Simulation summary

When Ca1 O4 Ru1 in #2 is calculated with r²SCAN, the linear pressure coefficient of Eg is -5.6 meV/GPa, the computed derivative of the band gap with respect to ln V is 0.45 eV, the computed change in the smallest direct energy gap per unit volumetric strain is 0.34 eV, the log-log slope of magnetic moment versus volume is 0.13 and the bulk modulus B is 80.1 GPa.
We ran r2SCAN+SOC on Ge1 La2 P1 Te2 Y2 in #65 (1 + 1 superlattice) and found that its mean density of states in a window of roughly ±0.4 eV centred on EF is 0.279 states/eV per atom.
When Rh4 Sc3 Ta1 in #123 is calculated with r²SCAN (remark: metallic, and in good metals electrons carry most of the heat), the B/G ratio is 2.69, the longitudinal sound velocity vL is 4.81 km s⁻¹, the transverse speed of sound is 2.40 km s⁻¹, the Debye sound velocity vD is 2.69 km s⁻¹, the Debye temperature is 315 K and the glass limit of κ_lat is 0.83 W m-1 K-1.
When Al1 Ga1 Mg1 Te4 in #82 is calculated with r2SCAN+rVV10, the rms displacement of Mg along c at 298 K is 0.140 Å, the rms vibrational amplitude of magnesium in a direction perpendicular to c at 298 K is 0.128 Å, the rms displacement of Ga along c at 298 K is 0.112 Å, the rms vibrational amplitude of gallium in a direction perpendicular to c at 298 K is 0.128 Å, the rms displacement of Al along c at 298 K is 0.114 Å and the rms vibrational amplitude of aluminum in a direction perpendicular to c at 298 K is 0.115 Å.
We ran r²SCAN on Ge1 Ni1 Ta2 in #11 and found that its orbital-resolved DOS at EF for Ta 5d (eV⁻¹ per Ta atom) is 0.83, its orbital-resolved DOS at EF for Ni 3d (eV⁻¹ per Ni atom) is 0.84, its orbital-resolved DOS at EF for Ge 4s (eV⁻¹ per Ge atom) is 0.008 and its orbital-resolved DOS at EF for Ge 4p (eV⁻¹ per Ge atom) is 0.15.
We ran DD-RSH-CAM on Nb on Hf's site in Hf3SiO8 in I-42m (site 4d at 0 0.5 0.25) (remark: further charges may be stable) and found that its (+1/0) donor level above the valence band is 4.22 eV, its (+1/0) donor level below the conduction band is 3.29 eV, its (0/-1) acceptor level above the valence band is 4.96 eV, its (0/-1) acceptor level below the conduction band is 2.56 eV, its (-1/-3) transition level above the valence band is 6.85 eV and its (-1/-3) transition level below the conduction band is 0.66 eV.
When Cl4 In2 Na1 Tl1 in #10 is calculated with PBEsol, the VRH shear modulus G is 7.41 GPa, the isotropic Young's modulus in the Voigt–Reuss–Hill (VRH) scheme is 20.10 GPa, the Hill-averaged Poisson ratio is 0.356, the longitudinal wave velocity of the polycrystalline aggregate is 2.783 km s⁻¹ and the polycrystalline transverse sound velocity is 1.316 km s⁻¹.
When Al1 Sb3 Sr3 in #64 is calculated with r2SCAN + SOC (remark: The undoped crystal's own electrons and holes change the coefficient by 10 μV/K or more up to 10¹⁹ per cm³ at 900 K, and the second set's often at heavier doping and lower temperature too. Those values hang on the gap, and on giving electrons and holes the same relaxation time. r2SCAN usually makes a gap too narrow. HSE06 gives these bands a gap of 0.83 eV), the Seebeck coefficient along b at zero doping and T = 300 K is -269 μV/K, the Seebeck coefficient along b at zero doping and T = 600 K is -93 μV/K and the Seebeck coefficient along b at zero doping and T = 900 K is -53 μV/K.
When a TaNi2(110)/ScB12(111) stack is calculated with r2SCAN+rVV10, the work of interfacial separation is 5.71 J/m^2, the shortest interatomic distance across the interface is 2.05 Å and the Φ(TaNi2) − Φ(ScB12) is -1.19 eV.
When Hf1 Ho3 Rb3 S8 in #166 is calculated with r2SCAN+rVV10 shifted to the HSE06 gap (remark: 4f levels left out), the E_onset (direct absorption, α = 1/μm) is 3.34 eV, the computed optical absorption onset relative to Eg is 0.50 eV, the E_onset (direct absorption, α = 10/μm) is 3.78 eV, the direct contribution to the absorption coefficient at 589 nm is 0.00 per μm and the η_max of an ideal 0.5 μm thick solar cell (direct transitions only) is 2.2 %.
We ran GW (G0W0 from r2SCAN) on In2Al3N5 in C2/m (+2% biaxial strain in the (001) plane) and found that its computed lowest direct band-gap energy E_dir is 3.156 eV.
We ran r2SCAN+rVV10 on Au1 S1 Te2 in #2 and found that its imaginary part of the interband dielectric function at 3 eV is 16 and its imaginary part of the interband dielectric function at 5 eV is 6.0.
We ran r²SCAN on Al5 Mo1 Ru6 in #65 and found that its average Mo Bader charge is 0.90 e, its average Ru Bader charge is -1.85 e and its average Al Bader charge is 2.04 e.
We ran r²SCAN on Ga4 Mg1 Sc1 in #71 and found that its average Sc Bader charge is 1.43 e, its average Mg Bader charge is 1.56 e and its average Ga Bader charge is -0.75 e.
When Au1 Nb1 Ta1 in #11 is calculated with r²SCAN (remark: metallic, and in good metals electrons carry most of the heat), the B/G ratio is 2.98, the longitudinal sound velocity vL is 4.37 km s⁻¹, the transverse speed of sound is 2.10 km s⁻¹, the Debye sound velocity vD is 2.36 km s⁻¹, the Debye temperature is 271 K and the glass limit of κ_lat is 0.70 W m-1 K-1.
When ScZrRuCu in P4mm is calculated with PBEsol, the lowest ω_opt(Γ) (< 0 if imaginary) is 125.1 cm⁻¹, the ab-plane electron-phonon resistivity at 300 K is 27.56 micro-ohm cm, the phonon-limited resistivity along the c axis at 300 K is 25.32 micro-ohm cm, the electron-phonon coupling constant λ is 0.567 and the conduction-electron mean free path at 300 K is 4.341 nm.
We ran r2SCAN + SOC on Ir2FeAl in P4/mmm and found that its magnetocrystalline anisotropy constant is 2.79 MJ/m³ and its magnetic anisotropy ΔE is 0.94 meV per magnetic atom.
We ran PET-OMAD-S+D3(BJ) (machine-learned potential) on Mg1 Rh1 Ti1 Tl1 in #216 and found that its V/N is 16 Å^3/atom.
When hole carriers in Ba1 La2 O5 Pt1 in #127 is calculated with r2SCAN + SOC, the absolute Seebeck coefficient S(T = 600 K) at doping level N = 1e+18 cm⁻³ is 762 μV/K, the absolute Seebeck coefficient S(T = 600 K) at doping level N = 1e+19 cm⁻³ is 564 μV/K, the absolute Seebeck coefficient S(T = 600 K) at doping level N = 1e+20 cm⁻³ is 366 μV/K and the absolute Seebeck coefficient S(T = 600 K) at doping level N = 1e+21 cm⁻³ is 177 μV/K.
When n-type carriers in O12 P3 Ta1 Ti1 in #161 is calculated with HSE06 + SOC (remark: The electrons are so heavy that they may hop rather than move in bands, which the calculation assumes), the peak relaxation-time-normalized power factor at 300 K is 7.8 ×10¹⁰ W/(m K² s), the peak relaxation-time-normalized power factor at 600 K is 7.0 ×10¹⁰ W/(m K² s) and the peak relaxation-time-normalized power factor at 900 K is 6.1 ×10¹⁰ W/(m K² s).
We ran r2SCAN+U on Cu1 O12 Ru3 in #161 and found that its absolute value of eQV_zz/h at the ruthenium nucleus is 75.7 MHz and its Ru NQR frequency ν_NQR (highest line) is 22.2 MHz.
We ran PBEsol on Ni2 Pd1 Pt1 V2 in #25 (-1.5% biaxial strain in the (100) plane) and found that its V/N is 12 Å^3/atom.
When Na2 O5 Os1 Sr1 in #71 is calculated with r2SCAN shifted to the HSE06 gap, the refractive index extrapolated to infinite wavelength is 2.38, the electronic part of the relative permittivity (εel) is 5.65, the 589 nm refractive index is 2.89, the long-wavelength birefringence is 0.279, the birefringence at 589 nm is 1.412 and the E_onset (direct absorption, α = 1/μm) is 1.51 eV.
We ran r²SCAN on N4 W1 Y2 in #227 and found that its V/N is 14 Å^3/atom.